Computed values

aurostibite (gold diantimonide); DFT (r2SCAN); one-dimensional rms displacement of Au atoms at 298 K 0.097 angstrom; one-dimensional rms displacement of Sb atoms at 298 K 0.100 angstrom
RbMg4Sb2As (P4/mmm); r2SCAN+rVV10; As-site Vzz -2.76 ×10²¹ V/m²; electric field gradient asymmetry η at the arsenic nucleus 0.00; absolute value of the nuclear quadrupole coupling constant of arsenic 20.7 MHz; highest As NQR frequency 10.4 MHz
Nb2PtAl (P4/mmm); DFT (r2SCAN) (remark: elastically unstable); ρ 10.4 g cm⁻³
Ni2O(PO4) (Pnma); DFT (r2SCAN); ΔEf -1.70 eV/atom
Sr2InSn4 (P2_1/m); DFT (r2SCAN); Sr 4d PDOS at EF (states/eV/Sr atom) 0.29; In 5s PDOS at EF (states/eV/In atom) 0.10; In 5p PDOS at EF (states/eV/In atom) 0.33; Sn 5s PDOS at EF (states/eV/Sn atom) 0.061; Sn 5p PDOS at EF (states/eV/Sn atom) 0.33
chalcopyrite AGSe, Si substituting for Ga; DD-RSH-CAM; charge-state transition level (+/0) referenced to the VBM 1.88 eV; charge-state transition level (+/0) under the CBM 0.01 eV
V2Ru (P4/mmm); hybrid DFT (HSE06) (remark: without LO-TO splitting); top zone-centre optical mode 356 cm^-1
SiGe covered by a-Nb0.9B0.1O2.4; dielectric-dependent PBE0 (remark: a learned potential made the glass; this method failed its lab check); calculated Eg (insulator) 5.330 eV
BaCaTi2O6 (Amm2), -1.5% biaxial strain parallel to (010); DFT (r2SCAN); a-axis length 7.701 angstrom; unit-cell edge length b 5.622 angstrom; c 5.533 angstrom; ρ 5.118 g cm⁻³; avg. NN distance rNN 2.036 angstrom; d_min(Ca–first shell) 2.484 angstrom
BaSr2NiO4 (C2/c), at 2.5 GPa; PBEsol+DMFT; long-time d-shell moment in the paramagnet (maximum over sites) 1.872 μ_B; largest instantaneous d-shell moment m_inst 1.917 μ_B
lithium thiocyanate (LiSCN) (Pnma); DFT (r2SCAN); volume 15.1 Å^3/atom
AgSnTeSe4 (Imma); r2SCAN+rVV10; calculated E_gap with SO coupling 0.00 eV
Cu3PO4 (P-3m1); DFT (r2SCAN); electronic dielectric constant 4.66; ionic part of the relative permittivity 9.76; refraction index 2.16; birefringence Δn 0.051; normal-incidence reflectance below the band gap 0.134; clamped-ion polarisability 11.9 Å³ per formula unit
Pd3Pt2Cu4 (C2/m); DFT (r2SCAN); mean atoms-in-molecules (AIM) basin volume for Pd 14.8 Å^3; mean atoms-in-molecules (AIM) basin volume for Pt 17.4 Å^3; mean atoms-in-molecules (AIM) basin volume for Cu 10.7 Å^3
BaCu3O4 (Pm-3n); MACE-MPA-0 (machine-learned potential); ΔEf -1.03 eV/atom
Mn5Co3 (Cmmm); DFT (r2SCAN); shear elastic modulus 99 GPa; elastic modulus (E) 241 GPa
ordered Ga0.5Al0.5Sb(100) (Pmn2_1), d_slab = 8.7 Å; hybrid DFT (HSE06); avg. NN distance rNN 2.637 angstrom; z_max − z_min of the slab's atomic positions 7.038 angstrom; smallest interatomic separation 2.614 angstrom
Si0.91B0.09O1.02N0.62 glass; r2SCAN with HSE06's shift (remark: a learned potential made the glass); calculated Tauc band gap 5.161 eV; n (λ = 633 nm) 1.639
Tb4N2Te3 (Pnna); r2SCAN+rVV10 (remark: 4f levels left out); hull distance 0.0 meV/atom; ρ 7.47 g cm⁻³; SOC-corrected formation energy -1.836 eV/atom
Ba2BiNbO6 (C2/m); DFT (r2SCAN); energy spacing of the two uppermost valence bands 1.49 eV
Mg2ZnPb3Se3Te3 (P31m); PET-MAD-S 1.6 (machine-learned potential); Voigt–Reuss–Hill shear modulus 16.15 GPa; Hill Young's modulus EH 41.73 GPa; polycrystalline Poisson's ratio ν (Hill average) 0.292; polycrystalline P-wave velocity 3.023 km s⁻¹; aggregate shear-wave velocity VS 1.639 km s⁻¹; Debye temperature from elastic wave velocities 173.0 K
KHf20HTe8 (P1); r2SCAN+rVV10; ρ 10.55 g cm⁻³; E_compound − E_competing phases 28 meV/atom; cohesive energy (E_coh) 5.74 eV/atom; N(EF) 0.54 per eV per atom
Nb3Al2C (100)/TbN (100) junction; r2SCAN+rVV10 (remark: this method failed a lab check: work of separation); ideal work of separation 2.33 J/m²
Cs4NaNp3Se8 (R-3m); r2SCAN+rVV10; ΔEf -1.65 eV/atom
Ca2MgSn9 (P4/mmm); DFT (r2SCAN); 5s-projected electron count per Sn site in the occupied bands 1.7; Sn 5s-band center vs. EF (occupied states) -6.83 eV; 5p-projected electron count per Sn site in the occupied bands 2.7; Sn 5p-band center vs. EF (occupied states) -3.03 eV
I4/mcm CoSn2(101) on R-3m MgCN2(01-12); r2SCAN+rVV10 with HSE06 band edges (remark: this method failed a lab check: a barrier's change between two metals on one substrate); n-type Schottky barrier 2.86 eV; p-type Schottky barrier 2.16 eV
CaAl2Ge2 (P-3m1), holes; r2SCAN + spin-orbit coupling (remark: The undoped crystal's own electrons and holes change the coefficient by 10 μV/K or more up to 10²⁰ per cm³ at 300 K, up to 10²⁰ at 600 K and up to 10²⁰ at 900 K, and the second set's often at heavier doping and lower temperature too. Those values, of which some even have their sign reversed, hang on the overlap, and on giving electrons and holes the same relaxation time. r2SCAN can close a real gap. HSE06 gives these bands no gap); peak thermoelectric power factor per relaxation time at 300 K 5.0 ×10¹⁰ W/(m K² s); peak thermoelectric power factor per relaxation time at 600 K 15 ×10¹⁰ W/(m K² s); peak thermoelectric power factor per relaxation time at 900 K 27 ×10¹⁰ W/(m K² s)
ordered Hg0.5Cd0.5O (R-3m), Ni substituting for Cd; hybrid DFT (HSE06); charge-state transition level (+/0) referenced to the VBM 0.45 eV; charge-state transition level (+/0) under the CBM 1.46 eV
TlHoSe2 (R-3m), hole-type charge carriers; r2SCAN + spin-orbit coupling; thermopower at 600 K for a doping level of 1e+18 cm⁻³ 430 μV/K; thermopower at 600 K for a doping level of 1e+19 cm⁻³ 238 μV/K; thermopower at 600 K for a doping level of 1e+20 cm⁻³ 89 μV/K
VRh (P2/m), +2% biaxial strain parallel to (001); PET-OMat-S (machine-learned potential); min. optical phonon freq. at Γ (imag. as negative) 107.6 cm^-1
K3AgNp2Se6 (C2/m); r2SCAN+rVV10; absolute local spin moment on Np including SOC 2.89 μ_B
anorpiment (As2S3) (P-1); r2SCAN+D4; ΔEf -0.17 eV/atom; vs expt.: As2S3 (amorphous): formation enthalpy -66.9 kJ/mol (298.15 K)